DFT results

| Compound | Symmetry | Case | Method | Result |
|---|---|---|---|---|
| wurtzite MgTe | P63mc | +0.75% biaxial strain in the (0001) plane | WC | lowest optical phonon at the zone centre (negative if imaginary) 36.84 cm⁻¹ |
| CdHgSe₄Zn₂ | P3m1, trigonal | +2.25% shear strain between [11-20] and [1-100] | PET-OMAD-S (machine-learned potential) | lowest optical phonon at the zone centre (negative if imaginary) 22.42 cm⁻¹ |
| AlCu₃Ti | Cmcm, orthorhombic | - | PBEsol | lowest optical phonon at the zone centre (negative if imaginary) 65.46 cm⁻¹ |
| Al₂As₅B₂Ga | R3m, rhombohedral | on the lattice of InAl2B2As5 | r2SCAN | lowest optical phonon at the zone centre (negative if imaginary) 56.29 cm⁻¹ |
| Cu₂GaSc | P4/mmm, tetragonal | - | HSE06 | lowest optical phonon at the zone centre (negative if imaginary) 108.3 cm⁻¹ |
| MgZn3Se4 | P-43m | - | HSE06 | lowest optical phonon at the zone centre (negative if imaginary) 66.64 cm⁻¹ |
| Sc3Ru2Ir | P-3m1 | - | PET-OMat-S (machine-learned potential) | lowest optical phonon at the zone centre (negative if imaginary) 74.93 cm⁻¹ |
| Ag2In | Cmcm | - | SevenNet-0 (machine-learned potential) | lowest optical phonon at the zone centre (negative if imaginary) 44.29 cm⁻¹ |
| CdO₁₆W₄Zn₃ | P2, monoclinic | on the lattice of MgZn3W4O16 | r2SCAN | lowest optical phonon at the zone centre (negative if imaginary) 70.68 cm⁻¹; mean electronic relative permittivity 4.891; long-wavelength refractive index (mean over directions) 2.212 |
| PtV₂ | Fmmm, orthorhombic | - | r2SCAN | lowest optical phonon at the zone centre (negative if imaginary) 119.3 cm⁻¹ |
| AgPd₂Sr₂ | Immm, orthorhombic | +2.25% shear strain between [010] and [100] | PBEsol | lowest optical phonon at the zone centre (negative if imaginary) 71.25 cm⁻¹ |
| CaIr₂Zr₂ | I4/mmm, tetragonal | -3% biaxial strain in the (001) plane | PET-OMAD-S (machine-learned potential) | lowest optical phonon at the zone centre (negative if imaginary) 100.2 cm⁻¹ |
| CoSn₄ | Ccce, orthorhombic | - | PBEsol | lowest optical phonon at the zone centre (negative if imaginary) 49.44 cm⁻¹ |
| Al₃Cu₂Sr | P6/mmm, hexagonal | - | r2SCAN | lowest optical phonon at the zone centre (negative if imaginary) 111.3 cm⁻¹ |
| GaAlN2 | P4/nmm | - | r2SCAN | lowest optical phonon at the zone centre (negative if imaginary) 162.8 cm⁻¹; mean lattice thermal conductivity at 300 K 20.35 W/(m K); lattice thermal conductivity across the c axis at 300 K 22.30 W/(m K); lattice thermal conductivity along the c axis at 300 K 16.46 W/(m K); mean lattice thermal conductivity at 300 K with a single isotope of each element 20.47 W/(m K) |
| CrIn2SbO8 | Cmmm | - | r2SCAN | lowest optical phonon at the zone centre (negative if imaginary) 73.34 cm⁻¹ |
| As₃Sn | Pmm2, orthorhombic | - | PBEsol | lowest optical phonon at the zone centre (negative if imaginary) -120.2 cm⁻¹ |
| AgRh₇ | Fm-3m, cubic | - | PET-OMat-S (machine-learned potential) | lowest optical phonon at the zone centre (negative if imaginary) 95.62 cm⁻¹ |
| MgHf4Zr5 | P4/mmm | - | MACE-MPA-0 (machine-learned potential) | lowest optical phonon at the zone centre (negative if imaginary) 33.32 cm⁻¹ |
| AgCuGa2Se4 | I-42m | - | PBEsol | lowest optical phonon at the zone centre (negative if imaginary) 46.88 cm⁻¹; mean lattice thermal conductivity at 300 K 2.947 W/(m K); lattice thermal conductivity along the c axis at 300 K 2.508 W/(m K); mean lattice thermal conductivity at 300 K with a single isotope of each element 2.969 W/(m K) |
| As₂In₄NP | P3m1, trigonal | +3% biaxial strain in the (10-10) plane | PBEsol | lowest optical phonon at the zone centre (negative if imaginary) 34.08 cm⁻¹ |
| C10H8As3O6V | C2 | - | rVV10 | lowest optical phonon at the zone centre (negative if imaginary) -104.3 cm⁻¹ |
| Ge₃Si₅ | R3m, rhombohedral | +1.6% uniaxial strain along [0001] | LDA | lowest optical phonon at the zone centre (negative if imaginary) 62.59 cm⁻¹ |
| CMn₃Zn | Pm-3m, cubic | -2.4% biaxial strain in the (110) plane | r2SCAN | lowest optical phonon at the zone centre (negative if imaginary) 150.6 cm⁻¹ |